compound & space group & method & result \\
\hline
CaMoO$_{4}$ (001)/t-ZrO$_{2}$ (001) junction & - & r2SCAN+rVV10 & work of separation 2.08 J/m^2; minimum distance across the interface d$_{min}$ 2.36 Å; dipole-induced potential shift at the interface -0.711 eV \\
ZnBe$_{3}$Te$_{4}$ & P$\bar{4}$3m, #215 & r2SCAN & mass-specific heat capacity at 300 K 0.292 J g⁻¹ K⁻¹ \\
SnTaS$_{2}$ & P6$_{3}$/mmc, #194 & r2SCAN & volume per atom 21 Å³ per atom \\
YZrCu2 & Fm-3m & r2SCAN+D3(BJ)-ATM & formation energy from the elements -0.1 eV atom⁻¹ \\